Formula, Functional, Unit-cell volume [Å³], Number of formula units Z, Volume per atom [Å³]
rutile-type iridium dioxide, MACE-MPA-0 (machine-learned potential), 66.66, 2, 11.11